TaSe (space group P-3m1) was studied in r2SCAN+rVV10, where its conventional cell volume equals 83.72 Å³ and its number of atoms in the cell equals 4. As₂Se₃ (arsenic triselenide) (space group R-3m) was studied in PET-OMAD-S+D3(BJ) (machine-learned potential), where its unit cell volume (hexagonal axes, 15 atoms) equals 318.3 Å³ and its volume per atom equals 21.22 Å³. Within HSE, BaTl2 (space group Imma) is found to have a unit cell volume (Z = 4) of 413.9 Å³. Within HSE, AgScTe₂ (space group R3m) is found to have a volume of the unit cell (hexagonal axes, 12 atoms) of 351.9 Å³ and a volume per atom of 29.32 Å³. Ir₂MgSi (space group Fm-3m) was studied in vdW-DF-cx, where its unit cell volume (16 atoms) equals 216.3 Å³. Within r2SCAN+rVV10, GeTeSe (space group I4₁/a) is found to have a cell volume of 1781 Å³ and a number of formula units Z of 16. ZnCaSrS₃ (space group C2/c) was studied in MACE-MPA-0+D3(BJ) (machine-learned potential), where its unit cell volume (Z = 4) equals 524.0 Å³. Within SevenNet-l3i5 (machine-learned potential), GaV₂B (space group R3m) is found to have a volume of the conventional unit cell (hexagonal axes, Z = 3) of 148.1 Å³. ZrSiO₄ (zirconium silicate) (space group P-3m1) was studied in GGA-PBEsol, where its volume of the unit cell (12 atoms) equals 270.9 Å³ and its volume per atom equals 22.57 Å³. Within GGA-PBE, Nd2ZnO4 (space group I4/mmm) is found to have a cell volume V of 188.2 Å³, a number of atoms in the cell of 14 and a volume per atom of 13.44 Å³. Within r2SCAN+D3(BJ), Li₂TeO₃ (lithium tellurite) (space group Cmm2) is found to have a conventional cell volume (Z = 2) of 170.3 Å³. ordered Sn₀.₅Ge₀.₂₅Si₀.₂₅ (space group R-3m) was studied in PET-OMat-S (machine-learned potential), where its cell volume (hexagonal axes) equals 695.4 Å³, its number of atoms in the cell equals 24 and its volume per atom equals 28.97 Å³. NaLi₂MnCO₇P (space group P-1) was studied in r2SCAN+U, where its volume of the unit cell (26 atoms) equals 288.9 Å³. AlNaCs₂P₂ (space group Ibam) was studied in vdW-DF3-opt2, where its conventional cell volume (24 atoms) equals 677.3 Å³ and its volume per atom equals 28.22 Å³. La2Al2Ge3 (space group C2/m) was studied in r2SCAN+rVV10, where its volume of the conventional unit cell equals 661.6 Å³, its number of formula units Z equals 4 and its volume per atom equals 23.63 Å³. Within HSE06+D3, SbAsSe₃ (space group Pnma) is found to have a volume of the conventional unit cell (20 atoms) of 484.0 Å³ and a volume per atom of 24.20 Å³.